DFT results

Task: estimate the hybrid DFT (HSE06) result for tetragonal Sr$_4$Bi$_2$O (space group I4/mmm).
Answer: calculated E$_g$ 1.44 eV

Task: estimate the DFT (r2SCAN) result for monoclinic ordered ZrIrAl$_{1.5}$Ga$_{0.5}$ (space group Cm) (+1% biaxial strain in the (010) plane).
Answer: calculated E$_g$ 0.00 eV

Q: What does hybrid DFT (HSE06) give for orthorhombic SrCaSi (space group Pnma)?
A: The calculated E$_g$ is 0.81 eV.

Q: What does hybrid DFT (HSE06) give for triclinic C$_{18}$H$_{12}$Cl$_2$N$_2$O$_4$ (space group P$\bar{1}$)?
A: The calculated E$_g$ is 1.71 eV.

Task: estimate the r2SCAN+rVV10 result for rhombohedral In$_2$AsPO$_6$ (space group R3m).
Answer: calculated E$_g$ 2.59 eV

Q: What does hybrid DFT (HSE06) give for Li2MgNiF6 (space group R3)?
A: The calculated E$_g$ is 6.59 eV.

Task: estimate the evGW0@r2SCAN result for monoclinic Cu$_2$ZnSnS$_4$ (space group C2).
Answer: calculated E$_g$ 0.83 eV

Q: What does hybrid DFT (HSE06) give for tetragonal K$_2$AgBr$_4$ (space group P4/mmm)?
A: The calculated E$_g$ is 1.15 eV.

Task: estimate the hybrid DFT (HSE06) result for B-Ta$_2$O$_5$.
Answer: calculated E$_g$ 4.73 eV
Measurements on Ta2O5 (phase not stated) find a band gap of 3.9 eV.

Q: What does DFT (PBEsol) give for tetragonal V$_5$Ru$_2$Fe (space group I4/mmm) (+2% uniaxial strain along [001])?
A: The calculated E$_g$ is 0.00 eV.

Task: estimate the hybrid DFT (HSE06) result for monoclinic Nd(SO$_4$)Cl (space group P2$_1$/c) (remark: 4f levels left out).
Answer: calculated E$_g$ 6.26 eV

Task: estimate the DFT (LDA) result for Sb4AlP5 (space group I-4m2) (on the lattice of In4AlP5).
Answer: calculated E$_g$ 0.00 eV